{"compound": "BaBi₂Ru", "space_group": "I4/mmm, #139", "method": "SevenNet-l3i5 (machine-learned potential)", "volume of the unit cell (Z = 4) [Å³]": 519.5}
{"compound": "AlGaP₂", "space_group": "R3̄m, #166", "method": "DFT-LDA", "unit-cell volume (hexagonal axes) [Å³]": 484.7, "number of formula units Z": 6, "volume per atom [Å³]": 20.20}
{"compound": "Ir₃Si", "space_group": "I4/mcm, #140", "method": "r²SCAN", "unit cell volume (Z = 4) [Å³]": 220.6, "volume per atom [Å³]": 13.79}
{"compound": "SrPt2AuB", "space_group": "P4mm", "method": "r²SCAN", "cell volume V [Å³]": 85.50, "number of atoms in the cell": 5}